Calculated properties

WBi2O6 (Aea2, #41)
functional: HSE06 hybrid DFT
volume of the unit cell: 508.7 Å³
number of formula units Z: 4

RbBr3 (P21, #4)
functional: r2SCAN+rVV10
volume of the unit cell: 281.5 Å³
number of atoms in the cell: 8